Compound, Symmetry, Theory, λ_dip (reflectance) [nm], Reflectance at the local minimum of the reflection spectrum [%]
SrCuAs2, I4/mmm, r2SCAN, 490, 30